Calculated properties

r2SCAN predicts that orthorhombic rubidium metaphosphate (RbPO$_3$) [P2$_1$2$_1$2$_1$, #19] has a cell volume of 331.4 Å³ and a number of atoms in the cell of 20. WC gives rocksalt lead sulfide a cell volume of 208.1 Å³ and a number of atoms in the cell of 8. vdW-DF2 predicts that cubic Cd$_3$ZnSe$_4$ [P$\bar{4}$3m, #215] has a cell volume of 244.5 Å³ and a number of formula units Z of 1. PET-OMat-S (machine-learned potential) predicts that Co3PtNi2 [P3m1] has a cell volume of 71.44 Å³ and a number of formula units Z of 1. r2SCAN predicts that hexagonal Sc$_6$OsSb$_2$ [P$\bar{6}$2m, #189] has a cell volume of 201.6 Å³ and a number of formula units Z of 1. HSE06+D3 gives monoclinic Ge$_2$P$_2$Se$_6$ [P2$_1$/c, #14] a cell volume (20 atoms) of 480.0 Å³. r2SCAN+SOC gives hexagonal tantalum phosphide (TaP) [P6$_3$/mmc, #194] a cell volume (8 atoms) of 127.3 Å³ and a volume per atom of 15.91 Å³. PBEsol gives tetragonal indium arsenide (InAs) [P4$_2$/mnm, #136] a cell volume (8 atoms) of 238.8 Å³. r2SCAN predicts that monoclinic KAuS$_3$ [C2/c, #15] has a cell volume (20 atoms) of 544.3 Å³. PBEsol predicts that orthorhombic Si$_3$CGe$_2$ [Imm2, #44] has a cell volume of 203.4 Å³ and a number of formula units Z of 2. r2SCAN+rVV10 predicts that trigonal BaZn$_3$O$_4$ [P3$_1$21, #152] has a cell volume of 329.3 Å³ and a number of atoms in the cell of 24. PBE predicts that double perovskite NaLa$_2$TaO$_6$ has a cell volume (Z = 2) of 285.4 Å³ and a volume per atom of 14.27 Å³.